{"compound": "MnAu₂Ag(100) surface", "space_group": "I4̄m2", "system": "6.0 Å film", "method": "DFT (LDA)", "density of states within about 0.2 eV of the Fermi energy [states/eV per atom]": 0.466, "maximum site-projected spin moment [μB]": 4.147}
{"compound": "Ta₃Pt₃Cu₄", "space_group": "P3m1", "system": "on the lattice of Ta3Co3Cu4", "method": "DFT (LDA)", "density of states within about 0.2 eV of the Fermi energy [states/eV per atom]": 0.557}
{"compound": "Y₃CoTe(010) surface", "space_group": "P2₁/m", "system": "7.8 Å film", "method": "DFT-PBEsol", "density of states within about 0.2 eV of the Fermi energy [states/eV per atom]": 0.866}
{"compound": "Sc₃Mn₂IrSnGe₂", "space_group": "Amm2", "system": "+4.5% uniaxial strain along [010]", "method": "DFT (r2SCAN)", "density of states within about 0.2 eV of the Fermi energy [states/eV per atom]": 0.416, "spin polarization P close to the Fermi level [%]": -2.81, "maximum site-projected spin moment [μB]": 3.621}
{"compound": "Y₂NBi", "space_group": "P4/nmm", "method": "HSE12+SOC", "density of states within about 0.2 eV of the Fermi energy [states/eV per atom]": 0.024}
{"compound": "C40 vanadium disilicide", "system": "+1% biaxial strain in the (11-20) plane", "method": "DFT (r2SCAN)", "density of states within about 0.2 eV of the Fermi energy [states/eV per atom]": 0.559, "average in-plane stress (tensile positive) [GPa]": 4.685}
{"compound": "ZrZn₂Ga", "space_group": "P4/mmm", "method": "DFT (LDA)", "density of states within about 0.2 eV of the Fermi energy [states/eV per atom]": 0.320, "average vF [10⁵ m/s]": 6.262}
{"compound": "Ta₂Se", "space_group": "P4/nmm", "method": "r²SCAN+D3(BJ)+SOC", "density of states within about 0.2 eV of the Fermi energy [states/eV per atom]": 0.574}
{"compound": "CaCu₂In", "space_group": "Fm3̄m", "method": "DFT-PBEsol", "density of states within about 0.2 eV of the Fermi energy [states/eV per atom]": 0.463, "average vF [10⁵ m/s]": 7.284, "Hill shear modulus [GPa]": 24.87, "Young's modulus (Voigt–Reuss–Hill average) [GPa]": 66.90, "elastic constant C11 [GPa]": 102.9, "elastic constant C12 [GPa]": 56.56}
{"compound": "RuPt₂Ni₂Ga₅", "space_group": "P4mm", "method": "r²SCAN+rVV10", "density of states within about 0.2 eV of the Fermi energy [states/eV per atom]": 0.390}
{"compound": "BaTiP₂", "space_group": "R3̄m", "system": "on the lattice of BaZrP2", "method": "DFT (r2SCAN)", "density of states within about 0.2 eV of the Fermi energy [states/eV per atom]": 0.209, "average vF [10⁵ m/s]": 4.276}
{"compound": "D019 Ti₃In", "space_group": "P6₃/mmc", "method": "DFT (r2SCAN)", "density of states within about 0.2 eV of the Fermi energy [states/eV per atom]": 0.865, "energy per atom referenced to the Pm3̄m structure [meV/atom]": -15.79}
{"compound": "Ir6InAl", "space_group": "P4/mmm", "method": "DFT-PBEsol", "density of states within about 0.2 eV of the Fermi energy [states/eV per atom]": 1.025, "Hill shear modulus [GPa]": 102.8, "Young's modulus (Voigt–Reuss–Hill average) [GPa]": 275.9, "elastic constant C11 [GPa]": 366.6, "elastic constant C12 [GPa]": 254.1, "elastic constant C13 [GPa]": 251.6}
{"compound": "B1 titanium(IV) carbide", "method": "DFT-PBEsol", "density of states within about 0.2 eV of the Fermi energy [states/eV per atom]": 0.149}
{"compound": "CoNiAgCu", "space_group": "Pmm2", "system": "+0.5% uniaxial strain along [001]", "method": "DFT (r2SCAN)", "density of states within about 0.2 eV of the Fermi energy [states/eV per atom]": 0.674, "average vF [10⁵ m/s]": 3.847, "spin polarization P close to the Fermi level [%]": -58.47, "maximum site-projected spin moment [μB]": 2.090, "orbital contribution to the magnetic moment of the most magnetic element [μB]": 0.095, "strain energy [meV/atom]": 0.194}
{"compound": "TaOsP", "space_group": "P6̄2m", "method": "hybrid DFT (HSE06)", "density of states within about 0.2 eV of the Fermi energy [states/eV per atom]": 0.558}
{"compound": "ZrNbW₂Ge₂", "space_group": "P4mm", "method": "LDA (VWN)", "density of states within about 0.2 eV of the Fermi energy [states/eV per atom]": 0.654}
{"compound": "LaPtGe2Si", "space_group": "I4mm", "method": "HISS", "density of states within about 0.2 eV of the Fermi energy [states/eV per atom]": 0.200}
{"compound": "PtPd3", "space_group": "Pm-3m", "system": "on the lattice of PtNi3", "method": "optB86b-vdW+SOC", "density of states within about 0.2 eV of the Fermi energy [states/eV per atom]": 1.309}
{"compound": "TiPtNi₂Si₄", "space_group": "Pm", "system": "-3% uniaxial strain along [001], other dimensions held", "method": "DFT (r2SCAN)", "density of states within about 0.2 eV of the Fermi energy [states/eV per atom]": 0.497, "strain energy [meV/atom]": 9.462, "uniaxial stress σ (positive in tension) [GPa]": -7.316}
{"compound": "RuIr2", "space_group": "I4/mmm", "method": "DFT (LDA)", "density of states within about 0.2 eV of the Fermi energy [states/eV per atom]": 0.842, "average vF [10⁵ m/s]": 6.444}
{"compound": "Hf3TaC4", "space_group": "Cmmm", "method": "optB88-vdW", "density of states within about 0.2 eV of the Fermi energy [states/eV per atom]": 0.184}
{"compound": "CrRh₂", "space_group": "P6₃/mmc", "system": "+2% biaxial strain in the (11-20) plane, other dimensions held", "method": "DFT (r2SCAN)", "density of states within about 0.2 eV of the Fermi energy [states/eV per atom]": 0.780, "strain energy [meV/atom]": 19.43, "average in-plane stress (tensile positive) [GPa]": 11.24}
{"compound": "Rh8Ag", "space_group": "I4/mmm", "method": "optPBE-vdW", "density of states within about 0.2 eV of the Fermi energy [states/eV per atom]": 1.558}
{"compound": "Ge2Ga2S5", "space_group": "P-3m1", "system": "-3.6% biaxial strain in the (0001) plane", "method": "DFT (LDA)", "density of states within about 0.2 eV of the Fermi energy [states/eV per atom]": 0.178, "strain energy [meV/atom]": 24.48, "average in-plane stress (tensile positive) [GPa]": -5.861}
{"compound": "Sc₃Co₂Ga", "space_group": "P4/mmm", "method": "DFT (LDA)", "density of states within about 0.2 eV of the Fermi energy [states/eV per atom]": 0.635, "spin polarization P close to the Fermi level [%]": 12.61, "maximum site-projected spin moment [μB]": 0.304}
{"compound": "GaBiSe₂Te", "space_group": "P3m1", "method": "PBEsol+D3(BJ)", "density of states within about 0.2 eV of the Fermi energy [states/eV per atom]": 0.080}
{"compound": "TaMo₂S₃Se₃", "space_group": "Cm", "method": "vdW-DF-C09", "density of states within about 0.2 eV of the Fermi energy [states/eV per atom]": 0.250}
{"compound": "CaAg₂Ge₂", "space_group": "I4/mmm", "system": "+4.5% biaxial strain in the (001) plane", "method": "DFT-PBEsol", "density of states within about 0.2 eV of the Fermi energy [states/eV per atom]": 0.307, "strain energy [meV/atom]": 19.68, "average in-plane stress (tensile positive) [GPa]": 3.510}
{"compound": "Sr₂IrPtGa₄", "space_group": "Amm2", "system": "-1.5% biaxial strain in the (001) plane", "method": "DFT (LDA)", "density of states within about 0.2 eV of the Fermi energy [states/eV per atom]": 0.466}
{"compound": "Sc₃Cu₄Si₂", "space_group": "P6̄2m", "system": "on the lattice of Sc3Zn4Si2", "method": "r²SCAN+SOC", "density of states within about 0.2 eV of the Fermi energy [states/eV per atom]": 0.557}
{"compound": "TaPt₇", "space_group": "Fm3̄m", "system": "on the lattice of TaIr7", "method": "hybrid DFT (HSE06)", "density of states within about 0.2 eV of the Fermi energy [states/eV per atom]": 0.681}